First-principles data

| crystal | symmetry | theory | result |
|---|---|---|---|
| CaRh₂Al₂ | #127 | r2SCAN | unscreened Drude plasma frequency ħω_p 4.50 eV; minimum unscreened ħω_p over polarizations 4.36 eV; energy of the lowest plasmon mode 14.75 eV; localised surface plasmon Q factor (−ε_1/ε_2) for 633 nm light 0.14; total solar absorptance of an opaque surface 48 %; VLT (10 nm film) 34 % |
| Mn₃WO₆ | #148 | derived from the RPA on the spins' coupling (on r2SCAN+U's orbitals) | ΔE_RPA = E(FM) − E(lowest antiparallel order) 14 meV per magnetic atom |